DFT results

NbTa2 in Fd-3m | PBEsol+DMFT | electronic heat capacity coefficient γ 10.062 mJ/(mol K²)
HfZr$_{2}$Ni$_{4}$Ge$_{4}$ in Immm, uniaxial [100] strain of +0.5% | PBEsol+DMFT | electronic heat capacity coefficient γ 11.37 mJ/(mol K²)
vanadium (V) in Im$\bar{3}$m, uniaxial [111] strain of +0.75% | PBEsol+DMFT | electronic heat capacity coefficient γ 5.576 mJ/(mol K²) [measured: unstrained V (Im-3m): Sommerfeld coefficient = 9.82 mJ/(mol K²)]
Ni6Zn2N in Fm-3m | PBEsol+DMFT | electronic heat capacity coefficient γ 29.187 mJ/(mol K²)